{"formula": "Y2BiIrO8", "sg": "Cmmm", "case": "calculated at 300 K", "xc": "r²SCAN", "a-axis κph within one 100 nm crystallite [W/mK]": 7.3, "phonon thermal conductivity in the b direction inside one 100 nm grain [W/mK]": 6.0, "phonon thermal conductivity in the c direction inside one 100 nm grain [W/mK]": 12}
{"formula": "β-MoO3", "case": "calculated at 600 K", "xc": "r²SCAN", "a-axis κph within one 100 nm crystallite [W/mK]": 2.2, "phonon thermal conductivity in the b direction inside one 100 nm grain [W/mK]": 2.3, "phonon thermal conductivity in the c direction inside one 100 nm grain [W/mK]": 4.3}
{"formula": "MnTi2O5", "sg": "C2/c", "case": "calculated at 600 K", "xc": "r2SCAN+U", "a-axis κph within one 100 nm crystallite [W/mK]": 2.8, "phonon thermal conductivity in the b direction inside one 100 nm grain [W/mK]": 2.6, "phonon thermal conductivity in the c direction inside one 100 nm grain [W/mK]": 3.2}
{"formula": "Sr2PtTiO6", "sg": "P2_1/c", "case": "calculated at 300 K", "xc": "r²SCAN", "a-axis κph within one 100 nm crystallite [W/mK]": 3.2, "phonon thermal conductivity in the b direction inside one 100 nm grain [W/mK]": 3.3, "phonon thermal conductivity in the c direction inside one 100 nm grain [W/mK]": 2.8}
{"formula": "CuZnRhO4", "sg": "Imma", "case": "calculated at 600 K", "xc": "r²SCAN", "a-axis κph within one 100 nm crystallite [W/mK]": 5.2, "phonon thermal conductivity in the b direction inside one 100 nm grain [W/mK]": 7.2, "phonon thermal conductivity in the c direction inside one 100 nm grain [W/mK]": 5.4}
{"formula": "KNaSi2O5", "sg": "P2_1/c", "case": "calculated at 300 K", "xc": "r²SCAN", "a-axis κph within one 100 nm crystallite [W/mK]": 3.0, "phonon thermal conductivity in the b direction inside one 100 nm grain [W/mK]": 1.2, "phonon thermal conductivity in the c direction inside one 100 nm grain [W/mK]": 1.2}
{"formula": "Sr2TmSbO6", "sg": "P2_1/c", "case": "calculated at 600 K", "xc": "r²SCAN", "a-axis κph within one 100 nm crystallite [W/mK]": 1.7, "phonon thermal conductivity in the b direction inside one 100 nm grain [W/mK]": 1.7, "phonon thermal conductivity in the c direction inside one 100 nm grain [W/mK]": 1.7}
{"formula": "CaMnSn", "sg": "P4/nmm", "case": "at 600 K", "xc": "r²SCAN", "a-axis κph within one 100 nm crystallite [W/mK]": 1.9, "phonon thermal conductivity in the b direction inside one 100 nm grain [W/mK]": 1.9, "phonon thermal conductivity in the c direction inside one 100 nm grain [W/mK]": 1.2}
{"formula": "ZnTe", "sg": "P6_422", "case": "calculated at 300 K", "xc": "r2SCAN+rVV10", "a-axis κph within one 100 nm crystallite [W/mK]": 2.3, "phonon thermal conductivity in the b direction inside one 100 nm grain [W/mK]": 2.3, "phonon thermal conductivity in the c direction inside one 100 nm grain [W/mK]": 3.0}
{"formula": "Ca2InRuO6", "sg": "P2_1/c", "case": "calculated at 600 K", "xc": "r²SCAN", "a-axis κph within one 100 nm crystallite [W/mK]": 2.3, "phonon thermal conductivity in the b direction inside one 100 nm grain [W/mK]": 2.3, "phonon thermal conductivity in the c direction inside one 100 nm grain [W/mK]": 2.3}
{"formula": "BaSeS3", "sg": "Pnma", "case": "calculated at 300 K", "xc": "r2SCAN+rVV10", "a-axis κph within one 100 nm crystallite [W/mK]": 0.82, "phonon thermal conductivity in the b direction inside one 100 nm grain [W/mK]": 1.1, "phonon thermal conductivity in the c direction inside one 100 nm grain [W/mK]": 0.97}
{"formula": "Cs4CaNi3F12", "sg": "R-3m", "case": "calculated at 300 K", "xc": "r2SCAN+U", "a-axis κph within one 100 nm crystallite [W/mK]": 1.3, "phonon thermal conductivity in the b direction inside one 100 nm grain [W/mK]": 1.3, "phonon thermal conductivity in the c direction inside one 100 nm grain [W/mK]": 1.9}
{"formula": "HP-KB3O5", "sg": "C2/c", "case": "at 300 K", "xc": "r²SCAN", "a-axis κph within one 100 nm crystallite [W/mK]": 2.4, "phonon thermal conductivity in the b direction inside one 100 nm grain [W/mK]": 2.6, "phonon thermal conductivity in the c direction inside one 100 nm grain [W/mK]": 3.3}
{"formula": "Mo2TeSe3", "sg": "P-6m2", "case": "at 300 K", "xc": "r2SCAN+rVV10", "a-axis κph within one 100 nm crystallite [W/mK]": 18, "phonon thermal conductivity in the b direction inside one 100 nm grain [W/mK]": 18, "phonon thermal conductivity in the c direction inside one 100 nm grain [W/mK]": 0.39}
{"formula": "TlGdSe2", "sg": "R-3m", "case": "calculated at 300 K", "xc": "r2SCAN+rVV10", "a-axis κph within one 100 nm crystallite [W/mK]": 1.4, "phonon thermal conductivity in the b direction inside one 100 nm grain [W/mK]": 1.4, "phonon thermal conductivity in the c direction inside one 100 nm grain [W/mK]": 0.81}
{"formula": "pseudowollastonite-type BaGeO3", "sg": "C2/c", "case": "calculated at 600 K", "xc": "r²SCAN", "a-axis κph within one 100 nm crystallite [W/mK]": 0.97, "phonon thermal conductivity in the b direction inside one 100 nm grain [W/mK]": 0.94, "phonon thermal conductivity in the c direction inside one 100 nm grain [W/mK]": 1.4}
{"formula": "Ca2ScAlS5", "sg": "Cmc2_1", "case": "calculated at 300 K", "xc": "r²SCAN", "a-axis κph within one 100 nm crystallite [W/mK]": 3.4, "phonon thermal conductivity in the b direction inside one 100 nm grain [W/mK]": 0.92, "phonon thermal conductivity in the c direction inside one 100 nm grain [W/mK]": 1.0}
{"formula": "CsTbZnSe3", "sg": "Cmcm", "case": "calculated at 300 K", "xc": "r2SCAN+rVV10", "a-axis κph within one 100 nm crystallite [W/mK]": 2.0, "phonon thermal conductivity in the b direction inside one 100 nm grain [W/mK]": 0.49, "phonon thermal conductivity in the c direction inside one 100 nm grain [W/mK]": 1.1}
{"formula": "Sr2SiSe4", "sg": "Ama2", "case": "calculated at 300 K", "xc": "r2SCAN+rVV10", "a-axis κph within one 100 nm crystallite [W/mK]": 0.56, "phonon thermal conductivity in the b direction inside one 100 nm grain [W/mK]": 0.58, "phonon thermal conductivity in the c direction inside one 100 nm grain [W/mK]": 0.62}
{"formula": "CoMnCrO4", "sg": "P4_122", "case": "calculated at 600 K", "xc": "r2SCAN+U", "a-axis κph within one 100 nm crystallite [W/mK]": 5.4, "phonon thermal conductivity in the b direction inside one 100 nm grain [W/mK]": 5.4, "phonon thermal conductivity in the c direction inside one 100 nm grain [W/mK]": 4.6}